DFT results

As1 O6 Sb3 (space group R-3m) by r2SCAN+rVV10 => unit cell volume (hexagonal axes, Z = 6) 1006 Å³
cubic perovskite lanthanum aluminate by DFT-r2SCAN => unit cell volume 54.30 Å³, number of atoms in the cell 5, volume per atom 10.86 Å³
AcPd5P3 (space group Cmcm) by DFT-r2SCAN => cell volume 621.0 Å³, number of formula units Z 4, volume per atom 17.25 Å³
Pd3 Pt1 Si4 Zr2 (space group P-4m2) by PET-OMat-S (machine-learned potential) => cell volume 162.4 Å³, number of atoms in the cell 10
As1 B3 O6 (space group C2) by PET-OMAD-S (machine-learned potential) => unit cell volume 219.7 Å³, number of atoms in the cell 20
TiSeF8 (space group P-421c) by r2SCAN+rVV10 => volume of the conventional unit cell (Z = 8) 1171 Å³
sodium fluoride (space group P6₃/mmc) by DFT-r2SCAN => cell volume 58.48 Å³, number of formula units Z 2
V1 W1 Zn1 (space group P3m1) by DFT-r2SCAN => unit cell volume 43.14 Å³, number of atoms in the cell 3
LiCaP (space group Pnma) by DFT-r2SCAN => unit cell volume 228.1 Å³, number of atoms in the cell 12
Hg1 Np1 O8 P2 (space group C2/m) by DFT-r2SCAN => cell volume V (24 atoms) 374.9 Å³
C4 La5 Ni4 (space group I-4m2) by DFT-r2SCAN => volume of the unit cell 508.0 Å³, number of atoms in the cell 26, volume per atom 19.54 Å³
As4 Co3 Cu1 Ta1 (space group R3m) by r2SCAN+rVV10 => cell volume (hexagonal axes, 27 atoms) 395.3 Å³
Ge1 Pb3 (space group P-4m2) by DFT-PBE => unit cell volume (4 atoms) 154.2 Å³, volume per atom 38.54 Å³
Ta2W2Mo (space group C2/m) by DFT-PBEsol => unit cell volume (10 atoms) 162.6 Å³
Fe2PtCo9 (space group P4/mmm) by DFT (LDA) => cell volume V (12 atoms) 126.1 Å³
Au4 Pd3 (space group Immm) by MACE-MPA-0 (machine-learned potential) => volume of the unit cell (Z = 2) 236.3 Å³
H2 P1 Zr2 (space group P-3m1) by DFT-r2SCAN => unit cell volume 65.05 Å³, number of formula units Z 1, volume per atom 13.01 Å³
Al6 Ni1 Pt1 Rh4 (space group I4/mmm) by DFT (LDA) => volume of the unit cell 309.6 Å³, number of formula units Z 2, volume per atom 12.90 Å³
Mg1 Se2 Zn1 (space group P3m1) by DFT-r2SCAN => unit-cell volume 97.95 Å³, number of formula units Z 1
NiPdCo4S8 (space group F-43m) by DFT-r2SCAN => unit-cell volume 835.7 Å³, number of atoms in the cell 56, volume per atom 14.92 Å³
Ag3 Au4 Pd5 (space group P-4m2) by DFT-r2SCAN => unit cell volume 195.8 Å³, number of formula units Z 1
Ge3 Sr1 Zn4 (space group P4/mmm) by MACE-MPA-0 (machine-learned potential) => cell volume V 159.4 Å³, number of formula units Z 1
Ag6 Au1 (space group R-3m) by DFT-PBEsol => unit-cell volume (hexagonal axes) 352.3 Å³, number of formula units Z 3, volume per atom 16.77 Å³
Zr2MoRu3Si3 (space group Amm2) by DFT-r2SCAN => unit cell volume (Z = 2) 273.6 Å³